Simulation summary

Task: estimate the r2SCAN+rVV10 result for Ag6BiCl12 in #148.
Answer: plasma energy ħω_p 0.79 eV, rms Fermi velocity ⟨v_F²⟩^(1/2) 1.06 ×10⁵ m/s, ρ0λ product 94.0 ×10⁻¹⁶ Ω m², lowest Drude plasma frequency 0.70 eV, plasma frequency along the direction where it is highest 0.83 eV and electrical resistivity times electron mean free path (ρ·λ) for transport along the best axis 86.3 ×10⁻¹⁶ Ω m²

Q: What does r2SCAN+rVV10 give for AsP2Sb3Th6 in #12?
A: The C_abs/V of a small sphere in water (400–700 nm) is 12 μm²/μm³ and the C_abs/V of a small sphere in water (700–1350 nm) is 12 μm²/μm³.

Task: estimate the r2SCAN+rVV10 result for a configurationally random alloy of (Bi0.6335Ga0.3665)2Te3 in #166 (remark: The cell didn't keep the structure that is given, since its atoms moved up to 1.1 Å from their sites, so its values are those of a distorted form).
Answer: formation energy -0.2 eV atom⁻¹

Q: What does DFT (r2SCAN) give for GaMgN2Ti4 in #187?
A: The formation energy is -1.2 eV atom⁻¹.

Q: What does PET-OMAD-S (machine-learned potential) give for MoPd in Pm-3m?
A: The structural energy difference relative to the Pmma form is 475.8 meV per atom.

Task: estimate the DFT (r2SCAN) result for SrCaLa2Ni in P4/mmm (remark: metallic, and in good metals electrons carry most of the heat).
Answer: Pugh's ratio B/G 2.18, longitudinal acoustic velocity 3.37 km s⁻¹, transverse wave speed cT 1.80 km s⁻¹, average speed of sound 2.01 km s⁻¹, Debye temp. 180 K and minimum lattice thermal conductivity 0.35 W/(m K)

Q: What does DFT (r2SCAN) give for AgCa2Ge in #123?
A: The plasma energy ħω_p is 3.77 eV, the rms Fermi velocity ⟨v_F²⟩^(1/2) is 5.68 ×10⁵ m/s, the ρ0λ product is 22.8 ×10⁻¹⁶ Ω m², the lowest Drude plasma frequency is 2.60 eV, the plasma frequency along the direction where it is highest is 5.40 eV and the electrical resistivity times electron mean free path (ρ·λ) for transport along the best axis is 13.7 ×10⁻¹⁶ Ω m².

Task: estimate the DFT (r2SCAN) result for F6HPuTl in #1.
Answer: magnetic polarization J 0.31 T

Task: estimate the rev-vdW-DF2 result for InMgN in #129.
Answer: atomic volume 16 Å³/atom

Q: What does DFT (r2SCAN) give for O8Sr6Ti in #225?
A: The highest phonon frequency ω_max is 550 cm⁻¹, the average phonon frequency ⟨ω⟩ is 262 cm⁻¹, the TD derived from the average phonon frequency is 503 K, the max. phononic bandgap width is 9 cm⁻¹, the vibrational zero-point energy is 48.8 meV per atom and the constant-volume specific heat capacity at 298 K is 0.458 J/(g K).

Q: What does a dielectric-dependent hybrid+SOC give for CaHf0.75Sn0.25O3/BaTiO3 on SrTiO3(001)?
A: The valence-band offset (CaHf0.75Sn0.25O3 minus BaTiO3) is -0.815 eV, the calculated Eg(CaHf0.75Sn0.25O3) is 6.85 eV and the calculated Eg(BaTiO3) is 3.20 eV.

Task: estimate the r2SCAN+rVV10 with HSE06 band edges result for P-4m2 CdZnTe2(100) [zincblende (110)] on I41/a HfGeO4(112).
Answer: valence-band offset (CdZnTe2 minus HfGeO4) 2.52 eV and conduction-band offset (CdZnTe2 minus HfGeO4) -2.20 eV